First-principles data

## AlZn2Fe5 in I4/mmm
DFT (r2SCAN) results
convex hull distance ΔE_hull: 25 meV/atom
cohesive energy: 3.82 eV/atom
density of states at the Fermi energy: 0.42 per eV per atom
γ_band: 7.92 mJ/(mol K²)
ρ: 7.33 g/cm3